Computed values

calcium bismuth oxide CaBiO3 (space group #146) by r²SCAN -> elastic tensor component C11 195 GPa, elastic tensor component C12 105 GPa, elastic tensor component C13 62.9 GPa, elastic tensor component C33 127 GPa, elastic tensor component C44 50.3 GPa, elastic tensor component C14 0.6 GPa
Ni2MgSbO6 (space group #146) by r²SCAN+U -> elastic tensor component C15 37.9 GPa
GeCl2 (space group C2/c) by r²SCAN+rVV10 (remark: elastically unstable) -> elastic tensor component C44 -6.3 GPa, elastic tensor component C55 13.5 GPa, elastic tensor component C66 7.3 GPa, elastic tensor component C15 -6.2 GPa, elastic tensor component C25 -0.6 GPa, elastic tensor component C35 -11.1 GPa
intermetallic HfNbMo4 (space group #65) by r²SCAN -> elastic tensor component C44 84.9 GPa, elastic tensor component C55 144 GPa, elastic tensor component C66 87.2 GPa
lanthanum yttrium gallium silicide LaYGaSi (space group #38) by r²SCAN -> elastic tensor component C44 44.9 GPa, elastic tensor component C55 36.5 GPa, elastic tensor component C66 68.4 GPa
CdCu2SiTeSe3 (space group #8) by r²SCAN -> elastic tensor component C46 -0.8 GPa
rhodium vanadium oxide RhV3O9 (space group #15) by r²SCAN -> elastic tensor component C44 20.7 GPa, elastic tensor component C55 40.2 GPa, elastic tensor component C66 39.1 GPa, elastic tensor component C15 -5.5 GPa, elastic tensor component C25 8.7 GPa, elastic tensor component C35 7.3 GPa
RhPt2Sn4 (space group R-3m) by r²SCAN -> elastic tensor component C11 175 GPa, elastic tensor component C12 114 GPa, elastic tensor component C13 87.6 GPa, elastic tensor component C33 208 GPa, elastic tensor component C44 53.8 GPa, elastic tensor component C14 2.1 GPa
Ti4Rb2H3F21 (space group #2) by r²SCAN -> elastic tensor component C44 4.9 GPa, elastic tensor component C55 10.4 GPa, elastic tensor component C66 7.8 GPa, elastic tensor component C14 0.3 GPa, elastic tensor component C15 0.0 GPa, elastic tensor component C16 6.1 GPa
MoW3Se4S4 (space group #156) by r²SCAN+rVV10 -> elastic tensor component C11 224 GPa, elastic tensor component C12 50.2 GPa, elastic tensor component C13 10.7 GPa, elastic tensor component C33 49.5 GPa, elastic tensor component C44 16.1 GPa, elastic tensor component C14 0.0 GPa
intermetallic Ca2YAu6 (space group #12) by r²SCAN (remark: elastically unstable) -> elastic tensor component C46 4.2 GPa
V4NiRh4 (space group I4/mmm) by r²SCAN -> elastic tensor component C11 303 GPa, elastic tensor component C12 200 GPa, elastic tensor component C13 183 GPa, elastic tensor component C33 245 GPa, elastic tensor component C44 120 GPa, elastic tensor component C66 73.5 GPa
titanium ruthenium sulfide Ti2RuS4 (space group #12) by r²SCAN -> elastic tensor component C46 18.5 GPa
Ca2CuGa (space group P21/m) by r²SCAN -> elastic tensor component C46 4.0 GPa
C5H3AgO3 (space group #14) by r²SCAN+rVV10 -> elastic tensor component C46 -5.4 GPa
Ruddlesden–Popper Mn2Ca3O7 (space group #36) by r²SCAN+U and PBEsol+U -> elastic tensor component C44 117 GPa, elastic tensor component C55 96.0 GPa, elastic tensor component C66 95.1 GPa
Sc4CoRu (space group I422) by r²SCAN -> elastic tensor component C11 142 GPa, elastic tensor component C12 80.4 GPa, elastic tensor component C13 46.3 GPa, elastic tensor component C33 165 GPa, elastic tensor component C44 8.6 GPa, elastic tensor component C66 38.6 GPa
C6H10Ag2I2N2S2 (space group #2) by r²SCAN+rVV10 -> elastic tensor component C11 24.0 GPa, elastic tensor component C12 11.6 GPa, elastic tensor component C13 10.3 GPa, elastic tensor component C22 18.8 GPa, elastic tensor component C23 12.2 GPa, elastic tensor component C33 31.3 GPa
AgBi5S8 (space group F-43m) by r²SCAN+rVV10 -> elastic tensor component C11 67.8 GPa, elastic tensor component C12 53.1 GPa, elastic tensor component C44 8.7 GPa
strontium iron scandium oxide Sr3Fe2ScO9 (space group #164) by r²SCAN+U -> elastic tensor component C11 271 GPa, elastic tensor component C12 96.7 GPa, elastic tensor component C13 88.7 GPa, elastic tensor component C33 276 GPa, elastic tensor component C44 87.2 GPa, elastic tensor component C14 10.7 GPa
intermetallic Ta5Mo4 (space group #164) by r²SCAN -> elastic tensor component C11 307 GPa, elastic tensor component C12 201 GPa, elastic tensor component C13 185 GPa, elastic tensor component C33 345 GPa, elastic tensor component C44 90.3 GPa, elastic tensor component C14 -26.5 GPa
C20H20S2 (space group #2) by r²SCAN+rVV10 -> elastic tensor component C11 16.5 GPa, elastic tensor component C12 7.6 GPa, elastic tensor component C13 11.8 GPa, elastic tensor component C22 17.7 GPa, elastic tensor component C23 12.7 GPa, elastic tensor component C33 16.3 GPa
C22H20F4I2N4O2 (space group #2) by r²SCAN+rVV10 -> elastic tensor component C45 3.6 GPa, elastic tensor component C46 -5.1 GPa, elastic tensor component C56 -5.0 GPa
Sb2AsP (space group #160) by r²SCAN+rVV10 -> elastic tensor component C11 122 GPa, elastic tensor component C12 40.8 GPa, elastic tensor component C13 26.6 GPa, elastic tensor component C33 38.7 GPa, elastic tensor component C44 42.4 GPa, elastic tensor component C14 23.9 GPa